Simulation summary

Al1 Ti4 W5 [P4/mmm, tetragonal] by HSE06 hybrid DFT => compression modulus 193 GPa
Cl4 Cs2 Hg1 [Pnma, orthorhombic] by rev-vdW-DF2, Reuss's bound, as under hydrostatic pressure => compression modulus 11 GPa